With HSE06 hybrid DFT, we obtain for nitrogen replacing oxygen (N_O) in baryte (BaSO4) (Wyckoff 4c, x = 0.41, y = 0.25, z = 0.89) a (3+/2+) triple donor level above the valence band of 0.32 eV, a (3+/2+) triple donor level below the conduction band of 7.80 eV, a (2+/+) double donor level above the valence band of 1.10 eV, a (2+/+) double donor level below the conduction band of 7.02 eV, a (+/0) donor level above the valence band of 1.95 eV and a (+/0) donor level below the conduction band of 6.17 eV.

Calculations on carbon replacing phosphorus (C_P) in SrIn2P2 (P63/mmc) with HSE06 hybrid DFT yield a (0/-) acceptor level above the valence band of 0.01 eV and a (0/-) acceptor level below the conduction band of 1.01 eV.